DFT results

Q: What does PBEsol+DMFT give for α-TiPt?
A: The electronic heat capacity coefficient γ is 5.746 mJ/(mol K²).

Q: What does r2SCAN give for Al3 Ru1 Sc3 Si2 (space group P6̄2m)?
A: The energy above hull is 0.0 meV/atom, the cohesive energy is 5.09 eV/atom, the states at Fermi level is 0.22 per eV per atom, the unenhanced Sommerfeld coefficient is 4.68 mJ/(mol K²) and the density is 4.04 g/cm³.

Q: What does r2SCAN give for Ru1 Ti6 Zn5 (space group Cmmm)?
A: The energy above hull is 42 meV/atom, the cohesive energy is 3.80 eV/atom, the states at Fermi level is 0.21 per eV per atom, the unenhanced Sommerfeld coefficient is 6.0 mJ/(mol K²) and the density is 6.57 g/cm³.

Q: What does r2SCAN give for Pd2 Pt1 Rh1 Sn2 (space group Pmc2₁)?
A: The energy above hull is 17 meV/atom, the cohesive energy is 4.78 eV/atom, the states at Fermi level is 0.23 per eV per atom, the unenhanced Sommerfeld coefficient is 3.24 mJ/(mol K²), the density is 12.45 g/cm³ and the formation energy with spin-orbit coupling is -0.459 eV/atom.